Computed values

crystal & symmetry & method & remark & magnetic moment [μB/formula unit] \\
\hline
RbRuF₆ & R3̄m, #166 & SOGGA & other calculations of this phase find no net moment & 3.00 \\